Simulation summary

CuBC₄N₄ [P-43m, cubic], under uniaxial strain of -3% in the [001] direction
functional: DFT-PBEsol
elastic strain energy: 0.614 meV per atom
uniaxial stress σ (positive in tension): -0.408 GPa

TaNb₃Co₄P₄ [Pm, monoclinic], +6.75% shear, axes [100] and [001]
functional: MACE-MPA-0 (machine-learned potential)
elastic strain energy: 23.64 meV per atom
shear stress component: 8.609 GPa